We ran DFT (r2SCAN) on Y3Cu4Ge2Si2 (space group #71) and found that its shear modulus is 76.7 GPa, its Young's modulus is 186 GPa, its Poisson ratio is 0.21, its density is 6.35 g/cm³, its hydrostatic bulk modulus is 109 GPa and its universal anisotropy index is 0.09. We ran DFT (r2SCAN) on Rh2TaSi (space group I4/mmm) and found that its shear modulus is 52.7 GPa, its Young's modulus is 148 GPa, its Poisson ratio is 0.40, its density is 12.1 g/cm³, its hydrostatic bulk modulus is 257 GPa and its universal anisotropy index is 8.0. We ran DFT (r2SCAN) on CaPtSi (space group #198) and found that its shear modulus is 24 GPa and its Young's modulus is 65 GPa. When CaZrP2 (space group #166) is calculated with DFT (r2SCAN), the shear modulus is 59 GPa and the Young's modulus is 144 GPa. When LaRh4Sn6 (space group #121) is calculated with DFT (r2SCAN), the shear modulus is 54.7 GPa, the Young's modulus is 142 GPa, the Poisson ratio is 0.30, the density is 8.83 g/cm³, the hydrostatic bulk modulus is 116 GPa and the universal anisotropy index is 0.39. When SrS2 (space group #15) is calculated with r²SCAN+rVV10, the shear modulus is 21.7 GPa, the Young's modulus is 56.3 GPa, the Poisson ratio is 0.30, the density is 3.33 g/cm³, the hydrostatic bulk modulus is 46.0 GPa and the universal anisotropy index is 0.73. When Ba3Fe2ScO9 (space group P-3m1) is calculated with r²SCAN+U, the shear modulus is 83.5 GPa, the Young's modulus is 208 GPa, the Poisson ratio is 0.24, the density is 6.14 g/cm³, the hydrostatic bulk modulus is 135 GPa and the universal anisotropy index is 0.24. We ran DFT (r2SCAN) on La2Ni4IrGe3 (space group P-4m2) and found that its shear modulus is 38.4 GPa, its Young's modulus is 104 GPa, its Poisson ratio is 0.36, its density is 8.99 g/cm³ and its hydrostatic bulk modulus is 122 GPa.